## GeSSe (space group P2_1/c), v_Ge
r2SCAN+rVV10 with HSE06 band edges results
remark: further charges may be stable
unpaired electrons (charge +2): 0.00
unpaired electrons (charge 0): 0.00
unpaired electrons (charge -1): 1
unpaired electrons (charge -2): 0.00

## Ag2InMg5 (space group I4/mcm)
r2SCAN meta-GGA results
unscreened plasma energy of free electrons: 5.08 eV
lowest plasmon: 10.04 eV
plasmonic quality −ε1/ε2 at 633 nm: 1.8
sunlight absorbed by an opaque piece: 15 %
daylight through a 10 nm film: 20 %
width of hyperbolic range: 0.00 eV

## O12ThV4 (space group I4_1/acd)
r2SCAN meta-GGA results
electrons per atom (filled shells, O 2p): 4.7
band centre from the valence band top (filled shells, O 2p): -1.94 eV

## HfNi4Sb4Zr2 (space group I-42m)
r2SCAN + SOC results
remark: The undoped crystal's own electrons and holes change the coefficient by 10 μV/K or more up to 10¹⁸ per cm³ at 600 K and up to 10¹⁹ at 900 K, and the second set's often at heavier doping and lower temperature too. Those values, of which some even have their sign reversed, hang on the gap, and on giving electrons and holes the same relaxation time. HSE06 gives these bands a gap of 0.82 eV
undoped Seebeck coefficient with scattering by density of states (600 K): -377 μV/K
undoped Seebeck coefficient with scattering by density of states (900 K): -334 μV/K

## BaCd2LaZn2 (space group P-3m1)
DFT (PBEsol) results
elastic constant C33: 48.24 GPa
elastic constant C44: 6.59 GPa
Drude plasma energy (mean over directions): 3.548 eV
Drude plasma energy (in the basal plane): 4.130 eV
Drude plasma energy (along c): 1.909 eV
resistivity times mean free path, ρλ (mean over directions): 16.48 10⁻¹⁶ Ω m²

## Cl4EuNa (space group P2/c)
r2SCAN+rVV10 results
net magnetic moment: 1.0 μB per atom

## Y3Sc2Al3O12 (space group Ia-3d), at 600 K
r2SCAN meta-GGA results
cubic forces at classical thermal displacements percent of harmonic: 19
four phonon percent of heat carrying phonons scattering: 7
tunnelling percent of conductivity: 36

## cubic pyrochlore Cd2O7Re2
r2SCAN meta-GGA results
reflectance (450 nm): 16 %
reflectance (550 nm): 10 %
reflectance (633 nm): 20 %
reflectance (650 nm): 24 %

## La4Sc2Y5 (space group C2/m)
r2SCAN meta-GGA results
remark: metallic, and in good metals electrons carry most of the heat
bulk over shear modulus: 2.30
longitudinal sound speed: 3.29 km/s
transverse sound speed: 1.73 km/s
mean sound speed: 1.93 km/s
Debye temperature: 178 K
minimum lattice thermal conductivity: 0.36 W/(m K)

## P4Sr3 (space group Fdd2)
r2SCAN+rVV10 results
bulk over shear modulus: 1.58
longitudinal sound speed: 4.98 km/s
transverse sound speed: 2.92 km/s
mean sound speed: 3.24 km/s
Debye temperature: 326 K
minimum lattice thermal conductivity: 0.69 W/(m K)

## Co2PtTi6 (space group Immm)
r2SCAN meta-GGA results
colour CIELAB (L*): 80
colour CIELAB (a*): 0.00
colour CIELAB (b*): 2
colour CIELAB (C*): 2

## Au2CuV (space group I-4m2)
HSE06 hybrid DFT results
remark: not the ground state; doubtful: the cell isn't fully relaxed
lowest optical phonon at the zone centre (negative if imaginary): -232.2 cm⁻¹